Computed values

DFT-r2SCAN predicts that Sr2Rh4GaAs3 (space group P-4m2, tetragonal) has a L* (CIELAB colour) of 78, a CIE a* of -1, a CIELAB b* (+ yellow, − blue) of 6 and a C*ab of 7.
DFT-r2SCAN gives Ti6FeZn2 (space group P-62m) a shortest Ti–Fe bond length of 2.40 Å and a shortest Ti–Zn bond length of 2.73 Å.
r2SCAN with HSE06 band edges gives H in an interstitial position (H_i) in BaHfSi3O9 (space group P-6c2, hexagonal) a transition level (+1/−1) above Ev of 4.17 eV and a transition level (+1/−1) below Ec of 2.30 eV.
DFT-r2SCAN predicts that AlN(10-10) contacted by NbNi3 has an interfacial energy γ of 2.16 J/m^2.
r2SCAN with HSE06's shift predicts that glassy GeSiSbSe (atomic ratio Ge:Si:Sb:Se = 36:15:18:31) (remark: a learned potential made the glass; this method failed a lab check: Tauc gap, between like materials) has a computed Tauc gap of 0.805 eV.
DFT-r2SCAN gives NbNiPt5 (space group P4/mmm, tetragonal) an E_f of -0.42 eV per atom.
r2SCAN+D3(BJ) predicts that BaSrMgB2O6 (space group Cm, monoclinic) has a wavenumber of the lowest-lying optical phonon at the Brillouin zone centre (negative if imaginary) of 87.18 cm-1, a mean clamped-ion dielectric constant of 3.151 and a direction-averaged n(0) of 1.775.
r2SCAN+U+rVV10 and HSE06 predicts that Ni(H2PO4)2·2H2O (space group P21/c, monoclinic) has a highest infrared-active longitudinal optical mode frequency of 3410 cm-1.
r2SCAN with HSE06 band edges predicts that a Ba self-interstitial (Ba_i) in cubic perovskite BaSnO3 (remark: further charges may be stable) has a donor level (+1/0) above Ev of 2.50 eV and a donor level (+1/0) below Ec of 0.01 eV.
r2SCAN+rVV10 gives Bi2Sn3Te2S4 (space group R-3m, rhombohedral) a bulk elastic modulus of 39 GPa.
r2SCAN+rVV10 gives NiAs-type CrTe a net spin moment of 2.00 μ_B/atom. In the lab, it shows a saturation moment per atom of 1.25 μB (0 K).
r2SCAN+rVV10 predicts that Ba3Sr3As2P4 (space group P-62m, hexagonal) has a modulus of the strontium nuclear quadrupole coupling e²Qq/h of 14.2 MHz, a max. NQR freq. (Sr) of 2.24 MHz, a Vzz at the As nucleus of 30.7 ×10²¹ V/m², a quadrupole asymmetry parameter for arsenic of 0.00, a modulus of the arsenic nuclear quadrupole coupling e²Qq/h of 231 MHz and a max. NQR freq. (As) of 115 MHz.